First-principles data

At the PBEsol level, L12 MnPd3 (remark: other calculations of this phase find no net moment) shows a net magnetic moment of 4.58 μB per formula unit.
According to r2SCAN, triclinic CoF8Mg2Zn (space group P-1) (remark: another spin order may be lower) has a net magnetic moment of 3.0 μB per formula unit.
According to r2SCAN, tetragonal GeMn2Rh (space group I-4m2) has a net magnetic moment of 0.00 μB per formula unit.
According to r2SCAN+U, LiAgCoCl6 (space group C2/c) has a net magnetic moment of 0.00 μB per formula unit.